Computed values

compound	symmetry	functional	result
NaC9	Cmmm	r2SCAN+rVV10	cell volume V 427.6 Å³; number of formula units Z 4
CaBiI3	C2/m	r2SCAN+rVV10	cell volume V (Z = 8) 1657 Å³
Zr3S4Te2	C2/m	optB88-vdW	cell volume V (18 atoms) 485.2 Å³
AsIn2AlO6	R3	PBEsol	cell volume V (hexagonal axes, Z = 3) 351.7 Å³
Y6Ru2Al	Immm	r2SCAN	cell volume V 920.5 Å³; number of formula units Z 4
MnNi6Al	P4/mmm	MACE-MPA-0 (machine-learned potential)	cell volume V (8 atoms) 90.85 Å³
ZrSi3C2Ge2	R3m	PET-OMat-S (machine-learned potential)	cell volume V (hexagonal axes) 365.8 Å³; number of formula units Z 3
rock-salt HfN	Fm-3m	MS2	cell volume V (8 atoms) 90.89 Å³; volume per atom 11.36 Å³